Formula & Space group & Theory & Result & experiment \\
\hline
inverse spinel Fe$_2$NiO$_4$ & Imma & r2SCAN+U & density 5.34 g/cm³; energy above competing phases -29 meV/atom & Fe2NiO4 (inverse spinel, Fd-3m): density 5.33 g/cm³ (powder) \\
B19 RhMo & - & r²SCAN & density 11.40 g/cm³; energy above competing phases 0 meV/atom; cohesive energy 5.73 eV/atom; states at Fermi level 0.74 per eV per atom & - \\
Eu$_2$SiO$_4$ & C2/m & r²SCAN & density 6.78 g/cm³; cohesive energy 6.13 eV/atom & Eu2SiO4 (monoclinic, P21/c): density 6.67 g/cm³ (single crystal, 293 K) \\
silver palladium fluoride AgPdF$_6$ & P-1 & r2SCAN+rVV10 & density 5.33 g/cm³; energy above competing phases -44 meV/atom; cohesive energy 3.05 eV/atom & - \\